First-principles data

| formula | space group | method | elastic constant (C11) [GPa] | elastic constant (C12) [GPa] | elastic constant (C13) [GPa] | elastic constant (C33) [GPa] | elastic constant (C44) [GPa] | elastic constant (C66) [GPa] |
|---|---|---|---|---|---|---|---|---|
| tetragonal La₂NbPt₃Si₄ | P4̄m2 | r2SCAN | 234 | 97.7 | 106 | 216 | 66.5 | 47.7 |